PET-OMAD-S (machine-learned potential) run on PdAs₂ (palladium diarsenide) [C2/c, monoclinic] finished: lowest q = 0 optical phonon frequency ν_opt (minus sign if imaginary) = 70.45 cm-1, mean linear expansion coefficient α at 300 K = 5.550 ppm/°C, Grüneisen parameter at 300 K = 0.486, constant-pressure heat capacity at 300 K = 70.08 J/(mol K), absolute entropy at 298.15 K = 100.62 J/(mol K)
PET-OMAD-S (machine-learned potential) run on CuCrNb₂ [Fm3̄m, cubic] finished: lowest q = 0 optical phonon frequency ν_opt (minus sign if imaginary) = 154.7 cm-1, mean linear expansion coefficient α at 300 K = 8.744 ppm/°C, Grüneisen parameter at 300 K = 1.745, constant-pressure heat capacity at 300 K = 95.80 J/(mol K), absolute entropy at 298.15 K = 138.92 J/(mol K)
r²SCAN run on Pd₂YMg [Fm3̄m, cubic] finished: lowest q = 0 optical phonon frequency ν_opt (minus sign if imaginary) = 83.46 cm-1, mean linear expansion coefficient α at 300 K = 15.20 ppm/°C, Grüneisen parameter at 300 K = 2.061, constant-pressure heat capacity at 300 K = 100.04 J/(mol K), absolute entropy at 298.15 K = 164.52 J/(mol K)
GGA-PBEsol run on Ti₂HfO [Cmmm, orthorhombic] finished: lowest q = 0 optical phonon frequency ν_opt (minus sign if imaginary) = 156.8 cm-1, mean linear expansion coefficient α at 300 K = 7.468 ppm/°C, Grüneisen parameter at 300 K = 1.426, constant-pressure heat capacity at 300 K = 87.40 J/(mol K), absolute entropy at 298.15 K = 96.88 J/(mol K)